compound & symmetry & system & method & remark & mean lattice thermal conductivity at 300 K by the Boltzmann equation in PBEsol [W/(m K)] & lattice thermal conductivity in its worst direction at 300 K by the Boltzmann equation in PBEsol [W/(m K)] & ratio of the best direction's lattice thermal conductivity to the worst's at 300 K by the Boltzmann equation in PBEsol \\
\hline
Gd$_2$Cl$_3$ & #12 & temperature: 300 & Boltzmann equation in PBEsol & without scattering by spins & 2.95 & 1.23 & 3.90 \\